Simulation summary

PaNaOS₂ in #63 | r²SCAN | electron mass (along c) 3.9 m_e | electron mass (along b) 9.1 m_e | electron mass (along a) 9.7 m_e
double perovskite SmNaCs₂Cl₆, electrons as charge carriers | HSE | Seebeck coefficient at 900 K (doping 1e+18 per cm³) -790 μV/K | Seebeck coefficient at 900 K (doping 1e+19 per cm³) -592 μV/K | Seebeck coefficient at 900 K (doping 1e+20 per cm³) -394 μV/K | Seebeck coefficient at 900 K (doping 1e+21 per cm³) -200 μV/K